First-principles data

formula, symmetry, functional, remark, calculated band gap [eV]
CePmS3, Pnma, r²SCAN, 4f levels left out, 0.2